Calculated properties

Q: What does rev-vdW-DF2 give for K$_2$O (#166)?
A: The unit cell volume (hexagonal axes) is 440.2 Å³ and the number of formula units Z is 6.

Task: estimate the PBEsol result for Zn2CdAl2Se6 (P1).
Answer: unit cell volume (11 atoms) 269.7 Å³

Q: What does r2SCAN+U give for Mn$_4$MgCu$_3$O$_{12}$ (#204)?
A: The unit cell volume (Z = 2) is 367.2 Å³ and the volume per atom is 9.180 Å³.

Q: What does r2SCAN give for LiNaF$_2$ (#166)?
A: The unit cell volume (hexagonal axes) is 120.1 Å³ and the number of atoms in the cell is 12.

Q: What does PBEsol give for Y2ScInN4 (P4mm)?
A: The unit cell volume is 105.5 Å³ and the number of atoms in the cell is 8.

Q: What does r2SCAN+U give for LuCu4Al7O16 (P2/m)?
A: The unit cell volume is 275.5 Å³ and the number of atoms in the cell is 28.

Task: estimate the r2SCAN result for Fe10GaB3 (Fm-3m).
Answer: unit cell volume 1201 Å³ and number of atoms in the cell 112

Q: What does HSE06 give for MgNaRbO$_2$ (#15)?
A: The unit cell volume is 318.4 Å³ and the number of atoms in the cell is 20.

Q: What does r2SCAN+rVV10 give for BeKSb (#194)?
A: The unit cell volume is 163.4 Å³ and the number of formula units Z is 2.

Task: estimate the HSE06 result for AgAuO2 (Cmcm).
Answer: unit cell volume 257.9 Å³ and number of formula units Z 4

Task: estimate the r2SCAN result for pyrochlore Sn$_2$Nd$_2$O$_7$.
Answer: unit cell volume 1197 Å³ and number of formula units Z 8

Q: What does r2SCAN give for Ni$_8$ScP$_2$ (#12)?
A: The unit cell volume (Z = 2) is 255.0 Å³.